Computed values

Within r²SCAN, Er/CdZnTe₂(001) is found to have an interface energy of -1.92 J/m^2.
amorphous Si58La16Ti15B11 oxide was studied in r²SCAN+rVV10 (remark: a learned potential made the glass), where its ε_∞ equals 2.81 and its static dielectric constant equals 8.08.
MgLa2SiO6 in R-3 was studied in GGA-PBEsol, where its calculated minimum vertical band gap equals 4.161 eV.
Within r²SCAN, orthorhombic Mg₅Au₆Zn in Immm is found to have a formation enthalpy of -0.55 eV atom⁻¹.